compound	space group	case	method	result
Br6 K1 Na1 W1	No. 163	-	r²SCAN+U+rVV10	conduction-band effective mass 2.10 mₑ
Ba3 Cu1 O8 Ti2	No. 12	-	r²SCAN+U	Θ_CW 1.8 K
Sc3Cu2Sn3	P-62m	-	GAM	theoretical band gap 0.00 eV
HfPtAu	I4mm	-	DFT (r2SCAN)	hyperbolic window width 0.00 eV; average interband ε₂ between 800 and 2500 nm 5.0
V2Ni3	Cmcm	-	hybrid DFT (HSE06)	density of states within about 0.2 eV of the Fermi energy 0.314 states/eV per atom; near-E_F spin polarization 21.06 %; maximum spin magnetic moment on a single atom 0.918 μB
Al1 N1 O2 Zn2	No. 36	-	r²SCAN with HSE06 band edges	p-type pinning level above the valence band edge 1.91 eV; n-type doping limit below the CBM 0.27 eV
Sn4ZrS4Se6	P3m1	-	r²SCAN+D3(BJ)	density 5.204 g/cm³; avg. NN distance r_NN 2.639 Å; lattice parameter a 3.756 Å; c 30.51 Å; mean distance d_avg of the 6 nearest atoms from the Zr site 2.633 Å
L12 ZrAl₃	-	Nb_Zr center, 1 in every 8 substituted	optB88-vdW	density of states within about 0.4 eV of the Fermi energy 0.450 states/eV per atom